Simulation summary

Mg2GeSiN4 in Pmn2_1 by HSE06 => volume of the unit cell 177.2 Å³, number of atoms in the cell 16
GaBO2Te in Cc by PBEsol => cell volume V (20 atoms) 297.5 Å³